First-principles data

With HSE06, we obtain for BaHfAsPO8 in Cm a cell volume of 372.2 Å³, a number of formula units Z of 2 and a volume per atom of 15.51 Å³.
With MACE-MPA-0 (machine-learned potential), we obtain for RuAl5 in Pmmm, No. 47 a cell volume of 90.30 Å³ and a number of formula units Z of 1.
Calculations on Ta3Te4 in P63/m, No. 176 with r2SCAN+rVV10 yield a cell volume (14 atoms) of 359.7 Å³.
With TM, we obtain for NiZnGa in P42/mmc, No. 131 a cell volume of 86.95 Å³ and a number of formula units Z of 2.
Calculations on Ta3Cu2N in P4132, No. 213 with r2SCAN yield a cell volume (Z = 4) of 324.2 Å³ and a volume per atom of 13.51 Å³.
Calculations on Cd2HgZnS4 in P-4m2 with PET-MAD-S 1.6 (machine-learned potential) yield a cell volume of 191.9 Å³, a number of formula units Z of 1 and a volume per atom of 23.99 Å³.
With r2SCAN, we obtain for BaAl2S4 in Fddd, No. 70 a cell volume of 5719 Å³, a number of atoms in the cell of 224 and a volume per atom of 25.53 Å³.
Calculations on Ta4AsBr in P4mm, No. 99 with vdW-DF-cx yield a cell volume of 116.2 Å³ and a number of atoms in the cell of 6.
Calculations on Ta6As5P in P-62m, No. 189 with PBEsol yield a cell volume of 201.0 Å³, a number of atoms in the cell of 12 and a volume per atom of 16.75 Å³.
Calculations on ordered Zn0.5Cd0.5Se0.5Te0.5 in Cm, No. 8 with r2SCAN yield a cell volume (24 atoms) of 687.3 Å³ and a volume per atom of 28.64 Å³.
Calculations on LiAg3O4 in P2/m, No. 10 with r2SCAN yield a cell volume (Z = 1) of 97.52 Å³ and a volume per atom of 12.19 Å³.
With GFN1-xTB (tight binding), we obtain for rock-salt InN in Fm-3m a cell volume of 114.9 Å³ and a number of atoms in the cell of 8.